Calculated properties

We ran PBEsol on Al2Cr (I41/amd, tetragonal) and found that its volume of the unit cell is 337.3 Å³, its number of atoms in the cell is 24 and its volume per atom is 14.06 Å³.
We ran r2SCAN on Cu3Mo (Pm-3m, cubic) (remark: not the ground state) and found that its cell volume is 52.07 Å³ and its number of formula units Z is 1.
We ran r²SCAN+U on V3Ac2Na2O10 (I4/mmm, tetragonal) and found that its volume of the unit cell (Z = 2) is 419.9 Å³.
When Zn7Cd4Mg4GeSe16 (P-4, tetragonal) is calculated with HSEsol, the cell volume V (Z = 1) is 801.0 Å³.
We ran PET-OMat-S (machine-learned potential) on Al3Ga4N7 (R3m, rhombohedral) and found that its volume of the unit cell (hexagonal axes, Z = 3) is 385.3 Å³.
We ran r²SCAN+rVV10 on Sn2SiS4 (I-42d, tetragonal) and found that its unit cell volume is 754.3 Å³, its number of formula units Z is 4 and its volume per atom is 26.94 Å³.
When VCoBa3LiO8 (P3m1, trigonal) is calculated with r2SCAN, the unit cell volume is 212.8 Å³, the number of formula units Z is 1 and the volume per atom is 15.20 Å³.
We ran LDA on Hg4MgSTe4 (Imm2, orthorhombic) and found that its cell volume is 629.8 Å³, its number of atoms in the cell is 20 and its volume per atom is 31.49 Å³.